First-principles data

formula; symmetry; theory; result
CdSc2SnO6; P-3m1; rev-vdW-DF2; "unit-cell volume 131.3 Å³; number of atoms in the cell 10"
CdAlSbTe; R3m; DFT-r2SCAN; "unit-cell volume (hexagonal axes) 384.2 Å³; number of formula units Z 3"
LaAsTe; Pnma; DFT-r2SCAN; unit-cell volume (Z = 4) 347.3 Å³
TlBaClF4; C2/m; DFT-r2SCAN; "unit-cell volume 689.1 Å³; number of formula units Z 4"